Calculated properties

compound; space group; functional; intrinsic resistivity at 300 K [μΩ·cm]
MoPZr; P-62m; DFT (r2SCAN); 53.0
ZrTa2N; P4/nmm; PBEsol + SOC; 32.0
Mg3RhSi2Y3; P-62m; DFT-PBEsol; 37.5
HfSiW; Fmmm; DFT-PBEsol; 44.2
LaNiGe2; Cmcm; DFT (r2SCAN); 25.0
Zr2AuAg; Pmmm; DFT (r2SCAN); 27.3
Al5Cu; P4/mmm; DFT (r2SCAN); 4.2
BaIrCuAl5; Imm2; DFT (r2SCAN); 19.0
Hg3Zr; Pm-3m; DFT (r2SCAN); 39.0
Y4SiSe2S; P2/m; DFT (r2SCAN); 24.0
V2InC; P63/mmc; DFT-PBEsol; 21.1
PtSbSe; P213; DFT (r2SCAN); 49.0
HfN2Sc; I4_1/amd; DFT (r2SCAN); 11.1
Al12W; Im-3; PBEsol + SOC; 26.0
FeGaRh2; Fm-3m; DFT-PBEsol; 6.9
AlCa2Mg3; R-3m; DFT (r2SCAN); 15.0